Within r2SCAN+U, Ba2MnSiO6 (P21) is found to have a conventional cell volume (20 atoms) of 293.8 Å³.
SiGe (#38) was studied in GFN1-xTB (tight binding), where its conventional cell volume equals 369.2 Å³, its number of formula units Z equals 8 and its volume per atom equals 23.08 Å³.
Within r2SCANh, ordered TaAs0.5P0.5 (#8) is found to have a conventional cell volume (16 atoms) of 262.7 Å³.
Within HSE06, PbGe5 (P-4m2) is found to have a conventional cell volume of 308.0 Å³, a number of atoms in the cell of 12 and a volume per atom of 25.67 Å³.
Within r2SCAN+rVV10, AcPbBi2 (#123) is found to have a conventional cell volume (Z = 1) of 129.6 Å³.
Within PBE+D3(BJ), CdS (#187) is found to have a conventional cell volume (2 atoms) of 41.22 Å³ and a volume per atom of 20.61 Å³.
Ti3MoC3 (#63) was studied in r2SCAN, where its conventional cell volume (Z = 4) equals 315.1 Å³.
Hf2Ti2Ni4Si7 (I4/mmm) was studied in PBE, where its conventional cell volume equals 816.0 Å³, its number of formula units Z equals 4 and its volume per atom equals 13.60 Å³.
Te4Bi3AsCl4 (Cm) was studied in HSE06+D3, where its conventional cell volume equals 776.7 Å³ and its number of formula units Z equals 2.
Within HSE06, CsInMo2O8 (#164) is found to have a conventional cell volume of 249.3 Å³ and a number of atoms in the cell of 12.
Within HSE12, SnSTe (#216) is found to have a conventional cell volume of 1387 Å³ and a number of atoms in the cell of 48.
Within PBE, Rb3ScI6 (#225) is found to have a conventional cell volume of 2061 Å³ and a number of atoms in the cell of 40.